Simulation summary

crystal, symmetry, case, functional, remark, formation energy E_f [eV]
KMgH9C2O10, P-1, "neutral O vacancy (site 4 of 5), 46-atom cell, from the pure elements", HSE06 hybrid DFT, doubtful: it includes the strain energy of another functional's geometry, 4.64
Hf4BN3, Pm-3m, "neutral N vacancy, 32-atom cell, from the pure elements", r2SCAN+SOC, doubtful: it includes the strain energy of another functional's geometry, 3.83
Al₂In₅As₇, I4̄m2, "neutral arsenic monovacancy (site 3 of 4), 28-atom host supercell, chemical potentials taken from the elemental phases", r2SCAN+D3(BJ), -, 3.30
VTi₄ZrN₆, P1, "neutral vanadium antisite on the titanium site (site 4 of 4), 36-atom host supercell, chemical potentials taken from the elemental phases", r2SCAN meta-GGA, -, 1.41
ordered Ge₁.₅Si₃.₅C, Cm, "neutral silicon monovacancy (site 4 of 7), 36-atom host supercell, chemical potentials taken from the elemental phases", DFT (PBEsol), -, 2.64
Zn₄Pd₂Y, P4₂/mnm, "neutral palladium monovacancy, 28-atom host supercell, chemical potentials taken from the elemental phases", SOGGA, doubtful: it includes the strain energy of another functional's geometry, 1.87
SnAg₂SiTe₄, Fmm2, "neutral tellurium monovacancy (site 1 of 2), 32-atom host supercell, chemical potentials taken from the elemental phases", DFT (PBEsol), -, 0.94
cesium strontium trifluoride (CsSrF₃), P4/mbm, "neutral interstitial cesium, 30-atom host supercell, chemical potentials taken from the elemental phases", DFT (PBEsol), -, 3.95
Nb₂ZrHf₃N₆, P6̄m2, "neutral nitrogen monovacancy (next to 3 Hf and 3 Nb), 48-atom host supercell, chemical potentials taken from the elemental phases", DFT (PBEsol), -, 3.07
GaCuPdO₄, Imma, "neutral palladium monovacancy, 28-atom host supercell, chemical potentials taken from the elemental phases", DFT-LDA, doubtful: it includes the strain energy of another functional's geometry, 3.63
Fe₃NbLi₄O₁₂, P2, "neutral iron antisite on the lithium site (site 4 of 4), 40-atom host supercell, chemical potentials taken from the elemental phases", r2SCAN meta-GGA, not the ground state, -0.47
Pb₂MgSe₃, P3̄m1, "neutral selenium monovacancy (site 3 of 4), 48-atom host supercell, chemical potentials taken from the elemental phases", DFT-LDA, doubtful: it includes the strain energy of another functional's geometry, 2.33